{"formula": "Ba2SrCu3F14", "sg": "C2/c", "xc": "DFT (r2SCAN)", "K/μ": 2.43, "longitudinal acoustic velocity [km/s]": 4.56, "shear sound velocity [km/s]": 2.35, "average speed of sound [km/s]": 2.63, "TD [K]": 329, "κ_min [W/m·K]": 0.91}